DFT results

r2SCAN shifted to the HSE06 gap predicts that magnesium manganese nitride (Mg<sub>3</sub>MnN<sub>3</sub>) [#194] has a refractive index for 589 nm light polarised normal to the c axis of 2.71 and an index of refraction along c at a wavelength of 589 nm of 2.64.
r2SCAN+U shifted to the HSE06 gap gives Na<sub>6</sub>Ni<sub>3</sub>MnSb<sub>2</sub>O<sub>12</sub> [#3] a refractive index at 589 nm normal to the ab plane of 1.81, a real part of the refractive index for E ∥ b at 589 nm of 1.90 and an index of refraction along a at a wavelength of 589 nm of 1.91.
r2SCAN+U shifted to the HSE06 gap predicts that scandium chromium oxide (ScCr<sub>3</sub>O<sub>9</sub>) [#9] has a refractive index at 589 nm at 48° to the c axis of 2.25, a real part of the refractive index for E ∥ b at 589 nm of 2.79 and a real part of the refractive index at 589 nm with the electric field 12° off the a axis of 2.84.
r2SCAN shifted to the HSE06 gap predicts that sodium zinc gallium fluoride (NaZnGaF<sub>6</sub>) [#163] has a refractive index for 589 nm light polarised normal to the c axis of 1.43 and an index of refraction along c at a wavelength of 589 nm of 1.40.
r2SCAN+rVV10 shifted to the HSE06 gap gives Rb3PmTb2Se6 [C2/m] a refractive index at 589 nm normal to the ab plane of 2.31, a real part of the refractive index for E ∥ b at 589 nm of 2.47 and an index of refraction along a at a wavelength of 589 nm of 2.47.
r2SCAN+rVV10 shifted to the HSE06 gap gives TlCu(SO<sub>4</sub>)(OH) [#11] a real part of the refractive index at 589 nm with the electric field 35° off the a axis of 1.79, a refractive index at 589 nm at 40° to the c axis of 1.84 and a real part of the refractive index for E ∥ b at 589 nm of 1.88.
r2SCAN shifted to the HSE06 gap gives mercury protactinium fluoride (HgPa<sub>2</sub>F<sub>9</sub>) [#191] a refractive index for 589 nm light polarised normal to the c axis of 1.76 and an index of refraction along c at a wavelength of 589 nm of 1.79.
r2SCAN+rVV10 shifted to the HSE06 gap predicts that Ga<sub>2</sub>SbTe<sub>4</sub> [#126] has a refractive index for 589 nm light polarised normal to the c axis of 4.45 and an index of refraction along c at a wavelength of 589 nm of 3.99.
r2SCAN shifted to the HSE06 gap predicts that LuAlCO [#186] has a refractive index for 589 nm light polarised normal to the c axis of 2.75 and an index of refraction along c at a wavelength of 589 nm of 2.46.
r2SCAN+rVV10 shifted to the HSE06 gap gives francium lutetium mercury sulfide (FrLuHgS<sub>3</sub>) [#63] an index of refraction along a at a wavelength of 589 nm of 2.40, a real part of the refractive index for E ∥ b at 589 nm of 2.31 and an index of refraction along c at a wavelength of 589 nm of 2.56.
r2SCAN+U shifted to the HSE06 gap predicts that KFeF<sub>4</sub> (potassium tetrafluoroferrate(III)) [#63] has an index of refraction along a at a wavelength of 589 nm of 1.49, a real part of the refractive index for E ∥ b at 589 nm of 1.52 and an index of refraction along c at a wavelength of 589 nm of 1.49.
r2SCAN shifted to the HSE06 gap predicts that BaPdF4 [I4/mcm] has a refractive index for 589 nm light polarised normal to the c axis of 1.60 and an index of refraction along c at a wavelength of 589 nm of 1.64.
r2SCAN+rVV10 shifted to the HSE06 gap predicts that C<sub>5</sub>H<sub>9</sub>NO<sub>6</sub>P<sub>2</sub>S [#2] has a real part of the refractive index at 589 nm with the electric field 43° off the a axis of 1.62, a refractive index at 589 nm nearly normal to the ac plane of 1.80 and a refractive index at 589 nm at 26° to the c axis of 1.82.
r2SCAN shifted to the HSE06 gap gives RbSbBrF<sub>3</sub> [#2] a real part of the refractive index at 589 nm with the electric field 50° off the a axis of 1.68, an index of refraction at 29° to the b-axis for a wavelength of 589 nm of 1.85 and a real part of the refractive index at 589 nm with the electric field 40° off the a axis of 1.86.
r2SCAN+U shifted to the HSE06 gap predicts that calcium nickel platinum oxide (CaNiPtO<sub>4</sub>) [#74] has an index of refraction along a at a wavelength of 589 nm of 2.13, a real part of the refractive index for E ∥ b at 589 nm of 2.33 and an index of refraction along c at a wavelength of 589 nm of 2.27.
r2SCAN shifted to the HSE06 gap+SOC predicts that LiPbBrF<sub>2</sub> [#63] has an index of refraction along a at a wavelength of 589 nm of 2.06, a real part of the refractive index for E ∥ b at 589 nm of 1.93 and an index of refraction along c at a wavelength of 589 nm of 2.04.
r2SCAN+U shifted to the HSE06 gap gives lithium manganese fluoride (Li<sub>4</sub>MnF<sub>7</sub>) [#2] an index of refraction at 28° to the b-axis for a wavelength of 589 nm of 1.43, a refractive index at 589 nm at 55° to the c axis of 1.48 and a real part of the refractive index at 589 nm with the electric field 18° off the a axis of 1.51.
r2SCAN shifted to the HSE06 gap predicts that NaIn(SeO<sub>3</sub>)<sub>2</sub> [#62] has an index of refraction along a at a wavelength of 589 nm of 1.79, a real part of the refractive index for E ∥ b at 589 nm of 1.90 and an index of refraction along c at a wavelength of 589 nm of 1.85.
r2SCAN shifted to the HSE06 gap predicts that K<sub>2</sub>Nb<sub>3</sub>O<sub>5</sub>Cl<sub>7</sub> [#15] has an index of refraction along c at a wavelength of 589 nm of 1.99, a real part of the refractive index for E ∥ b at 589 nm of 2.00 and a refractive index n at 589 nm for polarisation normal to (100) of 2.08.
r2SCAN+U shifted to the HSE06 gap predicts that lithium nickel platinum oxide (LiNiPt<sub>2</sub>O<sub>6</sub>) [#12] has a refractive index at 589 nm at 8° to the c axis of 2.18, a real part of the refractive index for E ∥ b at 589 nm of 3.29 and a refractive index at 589 nm for light polarized almost perpendicular to the bc plane of 3.40.
Measurements on BaAl2O4 (P63) find a refractive index of 1.683 (at 589 nm). r2SCAN shifted to the HSE06 gap gives BaAl2O4 [Pnma] an index of refraction along a at a wavelength of 589 nm of 1.88, a real part of the refractive index for E ∥ b at 589 nm of 1.87 and an index of refraction along c at a wavelength of 589 nm of 1.88.
r2SCAN+rVV10 shifted to the HSE06 gap predicts that RbHgSbCl<sub>6</sub> [#149] has a refractive index for 589 nm light polarised normal to the c axis of 1.97 and an index of refraction along c at a wavelength of 589 nm of 1.93.
r2SCAN shifted to the HSE06 gap predicts that francium lithium gallium oxide (Fr<sub>2</sub>Li<sub>3</sub>GaO<sub>4</sub>) [#72] has an index of refraction along a at a wavelength of 589 nm of 1.85, a real part of the refractive index for E ∥ b at 589 nm of 1.85 and an index of refraction along c at a wavelength of 589 nm of 1.87.
r2SCAN+rVV10 shifted to the HSE06 gap predicts that C<sub>13</sub>H<sub>17</sub>ClN<sub>4</sub>O<sub>3</sub> [#2] has a real part of the refractive index at 589 nm with the electric field 30° off the a axis of 1.60, a refractive index at 589 nm at 28° to the c axis of 1.89 and an index of refraction at 14° to the b-axis for a wavelength of 589 nm of 2.10.